{"compound": "triclinic ordered Ba2InTe0.5Se3.5", "space_group": "P1", "method": "r2SCAN", "cell volume V [Å³]": 459.1, "number of atoms in the cell": 14}
{"compound": "monoclinic nickel tetrafluoride", "space_group": "C2/m", "method": "r2SCAN", "cell volume V [Å³]": 233.0, "number of formula units Z": 4}
{"compound": "triclinic C10H14O4Pt", "space_group": "P-1", "method": "r2SCAN+D3(BJ)", "cell volume V [Å³]": 264.3, "number of atoms in the cell": 29}
{"compound": "tetragonal Ba2Pb6Se5S3", "space_group": "I4/mmm", "method": "r2SCAN", "cell volume V [Å³]": 969.9, "number of formula units Z": 2}
{"compound": "monoclinic ZrPt2S2Se4", "space_group": "C2/m", "method": "r2SCAN+D3(BJ)", "cell volume V [Å³]": 395.0, "number of formula units Z": 2}
{"compound": "monoclinic CuHg(SeO3)2", "space_group": "P2_1/c", "method": "PBE+D3", "cell volume V [Å³]": 596.8, "number of formula units Z": 4}
{"compound": "tetragonal HfOSe", "space_group": "P4/nmm", "method": "PET-OMat-S+D3(BJ) (machine-learned potential)", "cell volume V (Z = 2) [Å³]": 86.73}
{"compound": "triclinic Cr(NH3)3Br3", "space_group": "P-1", "method": "r2SCAN+U+rVV10", "cell volume V (32 atoms) [Å³]": 390.7}